First-principles data

Task: estimate the r2SCAN meta-GGA result for Ga2 Mn1 S4(101) surface (space group I-4) (remark: may be polar).
Answer: surface energy per unit area 0.62 J m⁻²

Q: What does r2SCAN meta-GGA give for F6 Rb2 Ti1 (space group P63mc) (remark: signs depend on the cell's orientation)?
A: The d31 (SHG) is 0.06 pm/V and the d33 (SHG) is -0.03 pm/V.

Q: What does DFT (PBEsol) give for a neutral Co-on-Zr antisite in MgZrCo2 (space group Fm-3m) (32-atom cell)?
A: The mean outward NN displacement Δr around the defect is -0.121 Å and the largest atomic shift in the host crystal is 0.121 Å.

Q: What does SOGGA give for Ag2 P1 Rb1 S4 (space group I-42m)?
A: The C13 is 34.95 GPa, the C33 is 44.04 GPa, the C44 is 10.06 GPa, the Poisson's ratio from the Hill-averaged bulk and shear moduli is 0.368, the polycrystalline longitudinal sound velocity is 3.868 km/s and the v_t (polycrystal) is 1.769 km/s.

Q: What does r2SCAN meta-GGA give for Bi1 O2 Pr2(101) surface (space group I4/mmm) (terminated by half a layer of Bi over O)?
A: The surface energy per unit area is 0.76 J m⁻².

Q: What does r2SCAN+rVV10 shifted to the HSE06 gap give for In1 S1 (space group R-3m)?
A: The calculated absorption onset energy minus bandgap is 0.07 eV, the E_onset (direct absorption, α = 10/μm) is 3.42 eV, the α_direct at λ = 589 nm is 2.3 per μm and the photovoltaic efficiency limit of a 0.5 μm film from direct optical transitions is 25.9 %.

Q: What does r2SCAN meta-GGA give for Al3 Ru4 Ti1 (space group I4/mmm)?
A: The absorption cross section per particle volume (C_abs/V) for a small sphere immersed in water, 400 to 700 nm is 12 μm²/μm³ and the absorption cross section per particle volume (C_abs/V) for a small sphere immersed in water, 700 to 1350 nm is 8.8 μm²/μm³.

Task: estimate the r2SCAN with HSE06 band edges result for erbium on the zirconium site in O8 W2 Zr1 (space group P213) (optimal growth conditions for forming the defect).
Answer: defect formation energy at mid-gap 0.68 eV

Task: estimate the HSE06 hybrid DFT result for Er1 S2 Tl1(10-110) surface (space group R-3m) (terminated by S over TlEr, from the bulk band edges) (remark: 4f levels left out).
Answer: surface ionisation energy 4.91 eV

Q: What does r2SCAN+rVV10 with HSE06 band edges give for cobalt on the magnesium site in Cu2 Mg1 S1 Si1 Te3 (space group Cm)?
A: The photoluminescence linewidth at 300 K for recombination of a valence-band hole with the defect in charge state -1 is 0.21 eV.

Q: What does r2SCAN meta-GGA give for SrNiSi (space group P-6m2)?
A: The crystal density is 4.49 g/cm3, the E_hull (compound itself excluded from the hull) is 130 meV per atom, the cohesion energy is 4.12 eV/atom and the D(E_F) is 1.00 per eV per atom.

Q: What does r2SCAN meta-GGA give for Zr2RhPd (space group Pmc21)?
A: The cell volume per atom is 18.5 A^3/atom.